{"compound": "NbLi₃O₃", "space_group": "Pmn2₁", "method": "r2SCAN", "volume of the unit cell [Å³]": 669.2, "number of formula units Z": 10}
{"compound": "Al₄Rh₅V", "space_group": "P4/mmm", "method": "r2SCAN", "volume of the conventional unit cell [Å³]": 133.3, "number of formula units Z": 1}
{"compound": "B₂Al₄P₅As", "space_group": "P3m1", "method": "r2SCAN", "unit-cell volume [Å³]": 216.0, "number of formula units Z": 1, "volume per atom [Å³]": 18.00}
{"compound": "SrSiTeO₆", "space_group": "P312", "method": "r2SCAN", "unit cell volume [Å³]": 115.6, "number of formula units Z": 1}
{"compound": "AlNb₂C", "space_group": "Cm", "method": "PET-MAD-S 1.6 (machine-learned potential)", "unit cell volume (8 atoms) [Å³]": 116.3}
{"compound": "Sc₃Al₂N₅", "space_group": "C2/m", "method": "MACE-MPA-0 (machine-learned potential)", "unit cell volume [Å³]": 207.0, "number of formula units Z": 2, "volume per atom [Å³]": 10.35}
{"compound": "SnIn₆Au₂", "space_group": "P-3m1", "method": "PBEsol", "volume of the conventional unit cell [Å³]": 227.5, "number of atoms in the cell": 9}
{"compound": "lanthanum oxide", "space_group": "Pbcn", "method": "PBE", "volume of the unit cell (20 atoms) [Å³]": 349.3, "volume per atom [Å³]": 17.47}
{"compound": "Rb", "space_group": "Im-3m", "method": "WC", "unit cell volume [Å³]": 176.3, "number of atoms in the cell": 2, "volume per atom [Å³]": 88.17}
{"compound": "SnInAuZr", "space_group": "Pmmm", "method": "r2SCAN", "conventional cell volume [Å³]": 83.44, "number of atoms in the cell": 4}
{"compound": "NaZnN", "space_group": "F-43m", "method": "MACE-MPA-0 (machine-learned potential)", "unit cell volume (Z = 4) [Å³]": 154.6}
{"compound": "TiSnO₄", "space_group": "I4₁md", "method": "PBE", "unit-cell volume (24 atoms) [Å³]": 280.2}
{"compound": "Sc₂PSbO₈", "space_group": "Cmmm", "method": "r2SCAN+rVV10", "unit-cell volume [Å³]": 254.4, "number of atoms in the cell": 24}
{"compound": "Zn₂Cr₅P₆O₂₄", "space_group": "P-1", "method": "r2SCAN+U", "unit-cell volume [Å³]": 403.7, "number of formula units Z": 1}
{"compound": "Mg3BeS4", "space_group": "I-42m", "method": "r2SCAN", "cell volume V [Å³]": 325.8, "number of formula units Z": 2}
{"compound": "Al₃PAsSb", "space_group": "P3m1", "method": "LDA", "cell volume V (6 atoms) [Å³]": 140.5}